r²SCAN+rVV10 gives BaSrPdIn (R3m, #160) a fractional change in magnetic moment per fractional change in volume of -2.39 and a bulk modulus −V(∂P/∂V) of 15.2 GPa.
r²SCAN predicts that Ti2Nb2In (C2/m) has a fractional change in magnetic moment per fractional change in volume of 1.84.
r²SCAN gives Sc₄CSb₂ (I4/mmm, #139) a fractional change in magnetic moment per fractional change in volume of -0.16 and a bulk modulus −V(∂P/∂V) of 83.3 GPa.
r²SCAN gives TiFeCoSn (F-43m) a fractional change in magnetic moment per fractional change in volume of 2.04 and a bulk modulus −V(∂P/∂V) of 151 GPa.
r²SCAN predicts that Mn₃Al₂Si₃ (P1̄, #2) has a fractional change in magnetic moment per fractional change in volume of 2.89 and a bulk modulus −V(∂P/∂V) of 130 GPa.
r²SCAN gives hcp gadolinium (P6₃/mmc, #194) a fractional change in magnetic moment per fractional change in volume of 0.03 and a bulk modulus −V(∂P/∂V) of 37.9 GPa. In the lab, it shows a bulk modulus of 37.9 GPa (α, close-packed hexagonal, 300 K).
r²SCAN gives Y5GaSi2 (I4/mcm) a fractional change in magnetic moment per fractional change in volume of 1.16 and a bulk modulus −V(∂P/∂V) of 63.2 GPa.
r²SCAN predicts that Fe₂BiO (I4₁/amd, #141) has a fractional change in magnetic moment per fractional change in volume of 0.57 and a bulk modulus −V(∂P/∂V) of 83.5 GPa.
r²SCAN gives ZrTi2AuN (P4/mmm) a fractional change in magnetic moment per fractional change in volume of 1.52 and a bulk modulus −V(∂P/∂V) of 181 GPa.
r²SCAN gives TiCrMnAl (F-43m) a fractional change in magnetic moment per fractional change in volume of 1.21 and a bulk modulus −V(∂P/∂V) of 139 GPa.
r²SCAN predicts that MnFe₂Ge₃ (Cmmm, #65) has a fractional change in magnetic moment per fractional change in volume of 2.04 and a bulk modulus −V(∂P/∂V) of 108 GPa.
r²SCAN gives Eu2AuGe3 (Fmmm) a fractional change in magnetic moment per fractional change in volume of 0.02 and a bulk modulus −V(∂P/∂V) of 59.6 GPa.
r²SCAN gives Ru₂TaSn (I4/mmm, #139) a fractional change in magnetic moment per fractional change in volume of 1.91 and a bulk modulus −V(∂P/∂V) of 235 GPa.
r²SCAN gives V₆Cr₅Mn (Immm, #71) a fractional change in magnetic moment per fractional change in volume of 3.78 and a bulk modulus −V(∂P/∂V) of 130 GPa.
r²SCAN predicts that FeRh₅Ir₂ (I4/mmm, #139) has a fractional change in magnetic moment per fractional change in volume of 0.57 and a bulk modulus −V(∂P/∂V) of 278 GPa.
r²SCAN predicts that V4GaPN2 (P-6m2) has a fractional change in magnetic moment per fractional change in volume of 10.2 and a bulk modulus −V(∂P/∂V) of 182 GPa.